Q: What does r²SCAN+rVV10 give for Ga2 S2 Te1 (No. 9)?
A: The net moment per formula unit is 0.00 μB.

Q: What does r²SCAN give for hexagonal Al4SiC4?
A: The magnetic moment is 0.00 μB/formula unit.

Task: estimate the GGA-PBE result for Cu3Au-type MnNi3.
Answer: net magnetic moment 4.96 μB/formula unit

Q: What does r²SCAN give for Co1 O1 (No. 186) (remark: not the ground state)?
A: The total magnetic moment is 3.0 μB/formula unit.

Task: estimate the optPBE-vdW result for Au1 Ni6 Rh1 (No. 123) (remark: another spin order may be lower).
Answer: total magnetic moment 4.35 μB per formula unit

Q: What does r²SCAN+U+rVV10 give for Cu2 F2 O1 (No. 15)?
A: The total magnetic moment per formula unit is 0.00 μB.

Task: estimate the r²SCAN+rVV10 result for K3 Se2 Ta1 Te2 (No. 42).
Answer: total spin moment per formula unit 0.00 μB

Task: estimate the vdW-DF2 result for Sc2CrAu9 (P4/mmm) (remark: another spin order may be lower).
Answer: net magnetic moment 4.62 μB per formula unit

Task: estimate the HSE result for Al1 Ca1 O4 Y1 (No. 36).
Answer: magnetic moment 0.00 μB per formula unit

Q: What does r²SCAN give for As1 Cu7 Sc1 (No. 129)?
A: The magnetic moment is 0.00 μB per formula unit.

Q: What does HSEsol give for delafossite PdCrO2 (remark: in its own antiferromagnetic order)?
A: The magnetic moment per formula unit is 0.00 μB.

Task: estimate the GGA-PBE result for B4 S1 Sn1 Ti4 (No. 187).
Answer: total magnetic moment 0.00 μB/formula unit

Q: What does r²SCAN+rVV10 give for NH4F-I?
A: The total spin moment per formula unit is 0.00 μB.

Task: estimate the HSE06+D3 result for WMoSe4 (P-6m2).
Answer: total magnetic moment per formula unit 0.00 μB

Task: estimate the HSE result for NiFe2O4 (C2/m).
Answer: total magnetic moment per formula unit 0.00 μB

Q: What does r²SCAN give for Ge5 Zr3 (No. 63)?
A: The magnetic moment per formula unit is 0.00 μB.